First-principles data

Task: estimate the r2SCAN+SOC result for Na$_{3}$CuO$_{3}$ [P4$_{2}$/mnm].
Answer: r2SCAN gap with the coupling 1.53 eV

Q: What does r2SCAN+SOC give for Rb$_{2}$Pb$_{2}$BiSb [P3m1]?
A: The r2SCAN gap with the coupling is 0.00 eV.